Compound & Symmetry & Functional & V/N [Å³/atom] \\
\hline
K$_2$AuBr$_2$Cl$_2$ & Fmmm & r2SCAN+rVV10 & 30 \\
V$_{12}$Zn$_3$Ge & Pmmm & DFT-r2SCAN & 14 \\